Formula  Symmetry  Theory  Unit-cell volume (Z = 4) [Å³]
orthorhombic Ba2CuP2  Cmc21  r²SCAN  589.4